DFT results

Cu3Zn4Al intermetallic (C2/m) by r²SCAN -> nearest-neighbour Cu–Zn distance 2.54 Å, nearest-neighbour Cu–Al distance 2.55 Å, nearest-neighbour Zn–Zn distance 2.57 Å
Fr3Ge2Cl7 (I4/mmm) by r²SCAN+rVV10 -> nearest-neighbour Ge–Cl distance 2.61 Å, nearest-neighbour Fr–Cl distance 3.53 Å
CrI2 (C2/m) by r²SCAN+U+rVV10 -> nearest-neighbour Cr–I distance 2.76 Å
barium yttrium platinum oxide Ba8Y3Pt4O18 (Pm-3m) by r²SCAN -> nearest-neighbour Pt–O distance 2.00 Å, nearest-neighbour Y–O distance 2.20 Å, nearest-neighbour Ba–O distance 2.81 Å
C12H8CdI2N4O (P21) by r²SCAN+rVV10 -> nearest-neighbour C–H distance 1.08 Å, nearest-neighbour C–N distance 1.30 Å, nearest-neighbour C–O distance 1.34 Å, nearest-neighbour C–C distance 1.38 Å, nearest-neighbour Cd–N distance 2.36 Å, nearest-neighbour Cd–I distance 2.77 Å
V4SnC2P (P-6m2) by r²SCAN -> nearest-neighbour V–C distance 2.03 Å, nearest-neighbour V–P distance 2.40 Å, nearest-neighbour V–Sn distance 2.88 Å
titanium iridium boride Ti2Ir6B (Fm-3m) by r²SCAN -> nearest-neighbour Ir–B distance 2.04 Å, nearest-neighbour Ti–Ir distance 2.79 Å
RaLaMgRuO6 (I-4) by r²SCAN -> nearest-neighbour Ru–O distance 1.97 Å, nearest-neighbour Mg–O distance 2.09 Å, nearest-neighbour La–O distance 2.52 Å, nearest-neighbour Ra–O distance 2.75 Å